crystal & space group & functional & energy above hull [meV/atom] & cohesive energy [eV/atom] & states at Fermi level [per eV per atom] & unenhanced Sommerfeld coefficient [mJ/(mol K²)] & density [g/cm³] & formation energy with spin-orbit coupling [eV/atom] \\
\hline
La2RuIrP2O2 & P-4m2 & DFT (r2SCAN) & 0.0 & 6.47 & 0.15 & 2.80 & 7.94 & -2.251 \\